Computed values

Within EAM (force field), Fe2Pd6Ag (space group C2/m) is found to have a unit cell volume of 257.0 Å³ and a number of atoms in the cell of 18.
Ag2Cu4Pt (space group Imm2) was studied in SOGGA, where its unit cell volume (Z = 2) equals 186.4 Å³ and its volume per atom equals 13.31 Å³.
Within r2SCAN, BaCrS<sub>3</sub> (space group Immm) is found to have a unit cell volume of 520.4 Å³ and a number of formula units Z of 4.
Within r2SCAN+rVV10, CTiV (space group I-4m2) is found to have a unit cell volume (12 atoms) of 145.6 Å³.
cubic CaO<sub>3</sub>Ti was studied in PBE, where its unit cell volume (Z = 1) equals 58.78 Å³.
Within GFN1-xTB (tight binding), Si<sub>3</sub>Sn<sub>5</sub> (space group P-43m) is found to have a unit cell volume of 231.6 Å³, a number of formula units Z of 1 and a volume per atom of 28.94 Å³.
F<sub>6</sub>Li<sub>2</sub>NbV (space group R3) was studied in PET-OMat-S (machine-learned potential), where its unit cell volume (hexagonal axes, 30 atoms) equals 367.7 Å³ and its volume per atom equals 12.26 Å³.
Within r2SCAN, CoNiPdPt (space group I-4m2) is found to have a unit cell volume of 105.8 Å³ and a number of atoms in the cell of 8.
Within r2SCAN+rVV10, C<sub>8</sub>H<sub>10</sub>BrNO (space group P-1) is found to have a unit cell volume (42 atoms) of 396.5 Å³ and a volume per atom of 9.440 Å³.
Co<sub>2</sub>CuPt<sub>3</sub> (space group P4/mmm) was studied in EAM (force field), where its unit cell volume equals 77.17 Å³ and its number of formula units Z equals 1.
Within r2SCAN+rVV10, Na4UTe5 (space group I4/m) is found to have a unit cell volume of 626.6 Å³ and a number of atoms in the cell of 20.
Ag<sub>2</sub>Cu<sub>3</sub>Ni (space group P-3m1) was studied in EAM (force field), where its unit cell volume (6 atoms) equals 83.58 Å³.
Within r2SCAN+rVV10, Br<sub>5</sub>CsPb<sub>2</sub> (space group P2<sub>1</sub>/c) is found to have a unit cell volume (32 atoms) of 1060 Å³ and a volume per atom of 33.13 Å³.
CsH<sub>2</sub>O<sub>3</sub>PSe (space group Cm) was studied in r2SCAN, where its unit cell volume (Z = 2) equals 283.5 Å³.
ZnPbAsSb (space group Cc) was studied in vdW-DF-C09, where its unit cell volume (16 atoms) equals 474.8 Å³ and its volume per atom equals 29.68 Å³.
Within HISS, Ta3ZrW2C3 (space group P3m1) is found to have a unit cell volume of 122.2 Å³ and a number of atoms in the cell of 9.